First-principles data

Calculations on SrRh6Sn3Si (P-6m2, #187) with DFT-r2SCAN yield a width of the hyperbolic region of 0.00 eV and an avg. Im ε_inter for λ from 800 to 2500 nm of 37.
Calculations on NbNi12Ge3 (P4/mmm, #123) with DFT-r2SCAN yield a width of the hyperbolic region of 0.00 eV and an avg. Im ε_inter for λ from 800 to 2500 nm of 55.
With DFT-r2SCAN, we obtain for BaPd3P2 (C2/m) a width of the hyperbolic region of 0.00 eV and an avg. Im ε_inter for λ from 800 to 2500 nm of 35.
With DFT-r2SCAN, we obtain for La3Pd2Cu9 (Immm, #71) a width of the hyperbolic region of 0.00 eV and an avg. Im ε_inter for λ from 800 to 2500 nm of 43.
With r²SCAN+rVV10, we obtain for AgPd3Te6 (R3, #146) a width of the hyperbolic region of 0.00 eV and an avg. Im ε_inter for λ from 800 to 2500 nm of 52.
With DFT-r2SCAN, we obtain for Sc5Ni2PtIn2 (P4/mbm) a width of the hyperbolic region of 0.00 eV and an avg. Im ε_inter for λ from 800 to 2500 nm of 41.
Calculations on Mg8SnBi2 (C2/m, #12) with DFT-r2SCAN yield a width of the hyperbolic region of 0.00 eV and an avg. Im ε_inter for λ from 800 to 2500 nm of 48.
With DFT-r2SCAN, we obtain for La4NiPd3 (Pmm2, #25) a width of the hyperbolic region of 0.00 eV and an avg. Im ε_inter for λ from 800 to 2500 nm of 21.
Calculations on YPdAl11 (C2/m, #12) with DFT-r2SCAN yield a width of the hyperbolic region of 0.00 eV and an avg. Im ε_inter for λ from 800 to 2500 nm of 88.
Calculations on HfTi3Pd2 (P4mm) with DFT-r2SCAN yield a width of the hyperbolic region of 0.00 eV and an avg. Im ε_inter for λ from 800 to 2500 nm of 37.
Calculations on Y2Ga4Al3 (Cmce, #64) with DFT-r2SCAN yield a width of the hyperbolic region of 0.00 eV and an avg. Im ε_inter for λ from 800 to 2500 nm of 56.
Calculations on La6P2NS3 (C2/m, #12) with r²SCAN+rVV10 yield a width of the hyperbolic region of 0.00 eV and an avg. Im ε_inter for λ from 800 to 2500 nm of 8.0.